Calculated properties

Crystal, Symmetry, Case, Functional, Remark, Result
tetragonal NbTaTi2Te2, P4mm, -, MACE-MPA-0 (machine-learned potential), doubtful: it includes the strain energy of another functional's geometry, energy of mixing from TiNbTe and TiTaTe in the P4/nmm structure -3.293 meV/atom
monoclinic RhYCaGe2, C2/m, -, r2SCAN meta-GGA, -, mean interband ε2 from 800 to 2500 nm 20
tetragonal Pd3Zr2, I4/mmm, -, r2SCAN meta-GGA, -, absorption of a small sphere in water (400 to 700 nm) 13 μm²/μm³; absorption of a small sphere in water (700 to 1350 nm) 8.2 μm²/μm³
CsBaFe2Br8, P1, -, r2SCAN+U+rVV10 shifted to the HSE06 gap, -, refractive index at long wavelengths 1.85; electronic permittivity 3.42; refractive index at 589 nm 1.96; birefringence at long wavelengths 0.061; birefringence at 589 nm 0.096; onset of direct absorption at 1 per μm 1.49 eV
monoclinic CrMgSiO5, C2/c, -, r2SCAN+U, -, mean field temperature 170 K; Curie Weiss temperature 167 K; magnon bandwidth 87 meV; fastest magnon speed 2.4 km/s; slowest magnon speed 0.20 km/s
α-quartz SiO2, -, (N_O–S_O) defect complex, PBE0, the host may rearrange around N_O–S_O(+2), transition level above valence band (+2/+1) 1.56 eV
rhombohedral Sn3Te4, R-3m, -, Boltzmann equation in r2SCAN+rVV10, -, "share of the lattice thermal conductivity that is tunnelling between modes at 300 K by the Boltzmann equation in r2SCAN 5.50 %; mean width of the phonons, as a share of their frequency, in r2SCAN with dispersion forces at 300 K 1.9 %"
tetragonal In5NiY, P4/mmm, -, r2SCAN meta-GGA, -, resistivity times mean free path along worst axis 22.0 ×10⁻¹⁶ Ω m²
orthorhombic AlScGe, Cmcm, -, r2SCAN meta-GGA, -, reflectance (450 nm) 51 %; reflectance (550 nm) 53 %; reflectance (633 nm) 54 %; reflectance (650 nm) 55 %
orthorhombic CuPt4Ta3, Pmmm, on the lattice of Ta3Ru4Cu, HSE06 hybrid DFT, -, lowest optical phonon at the zone centre (negative if imaginary) -132.2 cm⁻¹
tetragonal PtY2BaO5, P4/mbm, -, r2SCAN meta-GGA, -, "electrons per atom (filled shells, Ba 5p) 5.9; band centre from the valence band top (filled shells, Ba 5p) -11.77 eV; electrons per atom (filled shells, Y 4d) 1.2; band centre from the valence band top (filled shells, Y 4d) -3.36 eV; electrons per atom (filled shells, Pt 5d) 8.3; band centre from the valence band top (filled shells, Pt 5d) -2.55 eV"
orthorhombic Mg3Cs4H10, Cmce, -, r2SCAN meta-GGA, -, elastic constant (C44) 15.1 GPa; elastic constant (C55) 14.3 GPa; elastic constant (C66) 11.8 GPa
monoclinic ZnHg2Te3, Cc, -, Stillinger-Weber (force field), -, bulk modulus 46 GPa
rhombohedral Ni15Mn2Ca2, R-3m, -, r2SCAN meta-GGA, -, "electrons per atom (filled shells, Mn 3d) 5.6; band centre from the Fermi level (filled shells, Mn 3d) -2.91 eV; electrons per atom (filled shells, Ni 3d) 8.9; band centre from the Fermi level (filled shells, Ni 3d) -2.07 eV"
NiAs-type VP, -, -, r2SCAN meta-GGA, -, states at the Fermi level per eV per atom of its element (V 3d) 0.64; states at the Fermi level per eV per atom of its element (P 3p) 0.085
rhombohedral IrSrBa3O6, R-3c, "(10-11) face, terminated by a half-occupied layer of Ba, with O beneath, from the bulk band edges", r2SCAN meta-GGA, "The ionisation energy lies outside the usual range, so it may be wrong", surface electron affinity 3.34 eV
"tetragonal CrO2(100) on top of tetragonal Mo2N(001), lattice match 2", -, -, r2SCAN+rVV10, -, work of separation 3.21 J/m²; shortest distance across 1.87 Å; contact potential 2.74 eV
BaGdAgSe3, Cmcm, -, r2SCAN+rVV10, -, hole mass (along a) 0.44 m_e; hole mass (along c) 0.95 m_e; hole mass (along b) 1.1 m_e
monoclinic HfGeO4, C2/m, on the lattice of TiGeO4, evGW0@r2SCAN, -, calculated band gap 6.35 eV
tetragonal Pd14CrGe, P4/mmm, -, r2SCAN meta-GGA, -, states at the Fermi level 1.25 per eV per atom
C7H8Cl2Pt, C2/c, -, r2SCAN+rVV10, -, nearest neighbours (C–H) 1.08 Å; nearest neighbours (Pt–C) 2.14 Å; nearest neighbours (Pt–Cl) 2.32 Å
monoclinic RhCoTlSe3, P21/m, -, r2SCAN meta-GGA, -, "sizes of spin moments (with spin-orbit coupling, Co) 2.12 μB"
orthorhombic AlPd2Y6, Immm, -, r2SCAN meta-GGA, -, "electrons per atom (filled shells, Y 4d) 2.0; band centre from the Fermi level (filled shells, Y 4d) -1.54 eV; electrons per atom (filled shells, Pd 4d) 9.2; band centre from the Fermi level (filled shells, Pd 4d) -3.74 eV; electrons per atom (filled shells, Al 3p) 2.5; band centre from the Fermi level (filled shells, Al 3p) -1.72 eV"
InGa6P7, R3m, -2% biaxial strain in the (0001) plane, AK13, -, calculated smallest direct gap 2.237 eV